| Formula | Theory | Direct absorption at 589 nm [per μm] | Efficiency of an ideal solar cell 0.5 μm thick by direct absorption [%] |
|---|---|---|---|
| half-Heusler RuZrTe | r²SCAN shifted to the HSE06 gap | 2.9 | 24.6 |